First-principles data

We ran DFT-r2SCAN on Ni14PtZn (space group Amm2) and found that its D(EF) with spin-orbit interaction is 1.08 per eV per atom and its atomisation energy per atom including spin-orbit effects is 4.43 eV per atom. We ran r2SCAN+rVV10 on VW2Te2Se4 (space group P3m1) and found that its D(EF) with spin-orbit interaction is 0.06 per eV per atom. When Au7Sb (space group C2/m) is calculated with DFT-r2SCAN, the D(EF) with spin-orbit interaction is 0.29 per eV per atom. We ran DFT-r2SCAN on FeNiPtCu (space group I-4m2) and found that its D(EF) with spin-orbit interaction is 0.44 per eV per atom and its atomisation energy per atom including spin-orbit effects is 4.75 eV per atom. When VWB2 (space group Pmc21) is calculated with DFT-r2SCAN, the D(EF) with spin-orbit interaction is 0.44 per eV per atom and the atomisation energy per atom including spin-orbit effects is 6.83 eV per atom. We ran r2SCAN+rVV10 on Ba2CaPd4Sb3 (space group P-4m2) and found that its D(EF) with spin-orbit interaction is 0.48 per eV per atom. We ran DFT-r2SCAN on barium magnesium rhenium oxide (space group Fm-3m) and found that its D(EF) with spin-orbit interaction is 0.33 per eV per atom. When Pt7Sn3 (space group C2/m) is calculated with DFT-r2SCAN, the D(EF) with spin-orbit interaction is 0.26 per eV per atom. We ran DFT-r2SCAN on TiMn3Pt12 (space group P4/mmm) and found that its D(EF) with spin-orbit interaction is 0.73 per eV per atom and its atomisation energy per atom including spin-orbit effects is 5.36 eV per atom. We ran r2SCAN+rVV10 on Pt2CrS6 (space group C2/m) and found that its D(EF) with spin-orbit interaction is 0.36 per eV per atom and its atomisation energy per atom including spin-orbit effects is 4.21 eV per atom. When La4Ag3Sn (space group I4/mmm) is calculated with DFT-r2SCAN, the D(EF) with spin-orbit interaction is 0.88 per eV per atom. We ran r2SCAN+rVV10 on BaAg4Sb3 (space group P4/mmm) and found that its D(EF) with spin-orbit interaction is 0.28 per eV per atom.